When cobalt selenide (Co2Se3) (P2_1/m, monoclinic) (under uniaxial strain of +1% in the [001] direction) is calculated with PBEsol+DMFT, the γel is 8.460 mJ/(mol K²).
We ran PBEsol+DMFT on YCo intermetallic (P6_3/mmc, hexagonal) and found that its γel is 15.868 mJ/(mol K²).
We ran r²SCAN+U on WCoLaNaO6 (P2_1, monoclinic) and found that its heat capacity at 50 K and constant volume is 37 J/(mol K), its heat capacity at 100 K and constant volume is 95 J/(mol K), its heat capacity at 200 K and constant volume is 165 J/(mol K), its heat capacity at 298 K and constant volume is 199 J/(mol K), its heat capacity at 600 K and constant volume is 233 J/(mol K) and its heat capacity at 1000 K and constant volume is 243 J/(mol K).
When L12 FePd3 (Pm-3m) is calculated with r²SCAN, the heat capacity Cp at room temperature is 100.0 J/(mol K), the specific heat (300 K) is 0.266 J g⁻¹ K⁻¹ and the electronic heat capacity is 1.6 J/(mol K).
When calcium nickel oxide (Ca4NiO6) (R-3c, rhombohedral) is calculated with r²SCAN+U, the entropy of lattice vibrations at 50 K is 7 J/(mol K), the entropy of lattice vibrations at 100 K is 37 J/(mol K), the entropy of lattice vibrations at 200 K is 123 J/(mol K), the entropy of lattice vibrations at 298 K is 201 J/(mol K), the entropy of lattice vibrations at 600 K is 371 J/(mol K) and the entropy of lattice vibrations at 1000 K is 505 J/(mol K).
When hafnium iron phosphide (HfFe4P12) (Im-3, cubic) is calculated with r²SCAN, the formation energy relative to the convex hull is 86 meV per atom, the crystal binding energy relative to isolated atoms is 4.29 eV/atom, the DOS(EF) is 0.05 per eV per atom, the Sommerfeld parameter γ from the bare DOS at EF is 2.0 mJ/(mol K²), the theoretical density is 5.60 g/cm³ and the formation energy per atom including spin-orbit coupling is -0.429 eV/atom.
When a (101)-oriented surface of TiHg intermetallic (P4/mmm, tetragonal) (14.4 Å thin film) is calculated with PBEsol+DMFT, the γel is 13.444 mJ/(mol K²).
We ran PBEsol+DMFT on TiIr intermetallic (P4/mmm, tetragonal) (sheared by +5.4% between the [001] and [100] axes) and found that its γel is 5.346 mJ/(mol K²).